Simulation summary

[r2SCAN + spin-orbit coupling] monoclinic PdBaO3 in C2/m: spin-splitting energy ΔE (VB) = 0.00 meV, VB spin-splitting coefficient α = 0.00 eV Å, conduction-band spin splitting = 0.00 meV, conduction band spin splitting parameter α_c = 0.00 eV Å
[r2SCAN + spin-orbit coupling] triclinic C15H12BF4N3O in P-1: spin-splitting energy ΔE (VB) = 0.00 meV, VB spin-splitting coefficient α = 0.00 eV Å, conduction-band spin splitting = 0.00 meV, conduction band spin splitting parameter α_c = 0.00 eV Å
[r2SCAN + spin-orbit coupling] tetragonal tungsten bronze Nb5YK2O15: spin-splitting energy ΔE (VB) = 0.00 meV, VB spin-splitting coefficient α = 0.00 eV Å, conduction-band spin splitting = 0.00 meV, conduction band spin splitting parameter α_c = 0.00 eV Å
[r2SCAN + spin-orbit coupling] monoclinic C16H12O3 in P2_1: spin-splitting energy ΔE (VB) = 0.00 meV, conduction-band spin splitting = 0.00 meV
[r2SCAN + spin-orbit coupling] rhombohedral Ag3YS3 in R-3: spin-splitting energy ΔE (VB) = 0.00 meV, VB spin-splitting coefficient α = 0.00 eV Å, conduction-band spin splitting = 0.00 meV, conduction band spin splitting parameter α_c = 0.00 eV Å
[r2SCAN + spin-orbit coupling] Sr2BN2F in Pnma: spin-splitting energy ΔE (VB) = 0.00 meV, VB spin-splitting coefficient α = 0.00 eV Å, conduction-band spin splitting = 0.00 meV, conduction band spin splitting parameter α_c = 0.00 eV Å
[r2SCAN + spin-orbit coupling] CsTl(SH)2 in I4/m: spin-splitting energy ΔE (VB) = 0.00 meV, VB spin-splitting coefficient α = 0.00 eV Å, conduction-band spin splitting = 0.00 meV, conduction band spin splitting parameter α_c = 0.00 eV Å
[r2SCAN + spin-orbit coupling] CsCl4 in P21/c: spin-splitting energy ΔE (VB) = 0.00 meV, VB spin-splitting coefficient α = 0.00 eV Å, conduction-band spin splitting = 0.00 meV, conduction band spin splitting parameter α_c = 0.00 eV Å
[r2SCAN + spin-orbit coupling] triclinic C9H8ClNO3 in P-1: spin-splitting energy ΔE (VB) = 0.00 meV, VB spin-splitting coefficient α = 0.00 eV Å, conduction-band spin splitting = 0.00 meV, conduction band spin splitting parameter α_c = 0.00 eV Å
[r2SCAN + spin-orbit coupling] monoclinic Rb4P2S6 in P2_1/c: spin-splitting energy ΔE (VB) = 0.00 meV, VB spin-splitting coefficient α = 0.00 eV Å, conduction-band spin splitting = 0.00 meV, conduction band spin splitting parameter α_c = 0.00 eV Å
[r2SCAN + spin-orbit coupling] tetragonal Cs4HTeCl in I4mm: spin-splitting energy ΔE (VB) = 0.00 meV, conduction-band spin splitting = 0.00 meV, conduction band spin splitting parameter α_c = 0.05 eV Å
[r2SCAN + spin-orbit coupling] rhombohedral SnBi3Cs3S8 in R-3m: spin-splitting energy ΔE (VB) = 0.00 meV, VB spin-splitting coefficient α = 0.00 eV Å, conduction-band spin splitting = 0.00 meV, conduction band spin splitting parameter α_c = 0.00 eV Å